{"formula": "MnAsPO6", "sg": "P312, no. 149", "xc": "PBEsol", "remark": "another spin order may be lower", "magnetic moment [μB/formula unit]": 5.00}
{"formula": "Cs4La3NpS8", "sg": "R-3m", "xc": "r2SCAN+rVV10", "magnetic moment [μB/formula unit]": 4.0}
{"formula": "ZnPd5Ni4Ti2", "sg": "P4/mmm, no. 123", "xc": "r²SCAN", "remark": "the magnetic order is undecided", "magnetic moment [μB/formula unit]": 0.85}
{"formula": "Ga4AsP3", "sg": "P-43m, no. 215", "xc": "HSE06", "magnetic moment [μB/formula unit]": 0.00}
{"formula": "Si11As4", "sg": "F-43m, no. 216", "xc": "r²SCAN", "magnetic moment [μB/formula unit]": 0.00}
{"formula": "GaMnV6", "sg": "Amm2, no. 38", "xc": "r²SCAN", "magnetic moment [μB/formula unit]": 0.04}
{"formula": "Mo7VPd4N6", "sg": "R3m, no. 160", "xc": "r²SCAN", "magnetic moment [μB/formula unit]": 0.00}
{"formula": "AlCs2As3O12", "sg": "R-3m, no. 166", "xc": "r²SCAN", "magnetic moment [μB/formula unit]": 4.00}
{"formula": "Ni6V7B8", "sg": "P6/m, no. 175", "xc": "PBE", "magnetic moment [μB/formula unit]": 0.00}
{"formula": "MgTaSbO6", "sg": "Cmmm", "xc": "r2SCAN+rVV10", "magnetic moment [μB/formula unit]": 0.00}
{"formula": "VO2F", "sg": "P21/c", "xc": "r²SCAN", "magnetic moment [μB/formula unit]": 0.00}
{"formula": "Mg2TeSe", "sg": "I-42d, no. 122", "xc": "r²SCAN", "magnetic moment [μB/formula unit]": 0.00}
{"formula": "Ni4Mg8B", "sg": "Fd-3m, no. 227", "xc": "PBE", "magnetic moment [μB/formula unit]": 0.00}
{"formula": "NiPdPt2Co2", "sg": "C2/m, no. 12", "xc": "LDA", "remark": "another spin order may be lower", "magnetic moment [μB/formula unit]": 5.61}
{"formula": "AgFeAsCl", "sg": "R3m", "xc": "PBEsol", "remark": "not the ground state", "magnetic moment [μB/formula unit]": 1.06}
{"formula": "MgErNi4", "sg": "F-43m", "xc": "PBEsol", "remark": "other calculations of this phase find no net moment", "magnetic moment [μB/formula unit]": 3.13}
{"formula": "Ba2Mg2MnF10", "sg": "C2/m", "xc": "r²SCAN", "magnetic moment [μB/formula unit]": 0.00}
{"formula": "CoNbSi2", "sg": "Pbam, no. 55", "xc": "r²SCAN", "remark": "the magnetic order is undecided", "magnetic moment [μB/formula unit]": 0.22}
{"formula": "InAg4Sm", "sg": "R3m, no. 160", "xc": "r²SCAN", "remark": "4f moments left out", "magnetic moment [μB/formula unit]": 0.00}
{"formula": "BaCaBi", "sg": "I4/mmm", "xc": "r2SCAN+rVV10", "magnetic moment [μB/formula unit]": 0.21}
{"formula": "HfMoZrWO8", "sg": "P2", "xc": "r²SCAN", "remark": "another spin order may be lower", "magnetic moment [μB/formula unit]": 2.03}
{"formula": "Ni4Pd3Pt", "sg": "I4/mmm, no. 139", "xc": "r²SCAN", "magnetic moment [μB/formula unit]": 4.98}
{"formula": "V2O5P", "sg": "I41/amd, no. 141", "xc": "r²SCAN", "magnetic moment [μB/formula unit]": 5.00}
{"formula": "TaHfGe", "sg": "I4/mmm, no. 139", "xc": "r²SCAN", "magnetic moment [μB/formula unit]": 0.00}